compound	space group	theory	result
α-GaPO4	P3121	PBE+D3	unit cell volume 232.3 Å³; number of formula units Z 3
C2 Cu1 K1	#123	DFT-PBEsol	unit cell volume (4 atoms) 87.64 Å³
TiV3C2P2	P3m1	DFT (r2SCAN)	unit cell volume 90.94 Å³; number of formula units Z 1
Tl3PaSb3S8	R-3m	r2SCAN+rVV10	unit cell volume (hexagonal axes, Z = 3) 1229 Å³